Calculated properties

Task: estimate the HSE06 + spin-orbit coupling result for electrons in O<sub>6</sub>PtSr<sub>3</sub>Zn (R-3c, rhombohedral).
Answer: Seebeck coefficient at 600 K (doping 1e+18 per cm³) -834 μV/K, Seebeck coefficient at 600 K (doping 1e+19 per cm³) -636 μV/K, Seebeck coefficient at 600 K (doping 1e+20 per cm³) -440 μV/K and Seebeck coefficient at 600 K (doping 1e+21 per cm³) -255 μV/K

Task: estimate the r2SCAN + spin-orbit coupling result for electrons in AlN (Fm-3m).
Answer: Seebeck coefficient at 600 K (doping 1e+18 per cm³) -570 μV/K, Seebeck coefficient at 600 K (doping 1e+19 per cm³) -373 μV/K, Seebeck coefficient at 600 K (doping 1e+20 per cm³) -188 μV/K and Seebeck coefficient at 600 K (doping 1e+21 per cm³) -68 μV/K

Q: What does HSE06 + spin-orbit coupling give for electrons in zinc titanium nitride (Pna2<sub>1</sub>, orthorhombic)?
A: The Seebeck coefficient at 600 K (doping 1e+18 per cm³) is -646 μV/K, the Seebeck coefficient at 600 K (doping 1e+19 per cm³) is -449 μV/K, the Seebeck coefficient at 600 K (doping 1e+20 per cm³) is -256 μV/K and the Seebeck coefficient at 600 K (doping 1e+21 per cm³) is -102 μV/K.

Q: What does r2SCAN + spin-orbit coupling give for electrons in AlMnSi (I4mm, tetragonal) (remark: The undoped crystal's own electrons and holes change the coefficient by 10 μV/K or more up to 10¹⁸ per cm³ at 600 K and up to 10¹⁹ at 900 K, and the second set's often at heavier doping and lower temperature too. Those values hang on the gap, and on giving electrons and holes the same relaxation time. HSE06 gives these bands a gap of 2.00 eV)?
A: The Seebeck coefficient at 600 K (doping 1e+18 per cm³) is -757 μV/K, the Seebeck coefficient at 600 K (doping 1e+19 per cm³) is -590 μV/K, the Seebeck coefficient at 600 K (doping 1e+20 per cm³) is -392 μV/K and the Seebeck coefficient at 600 K (doping 1e+21 per cm³) is -201 μV/K.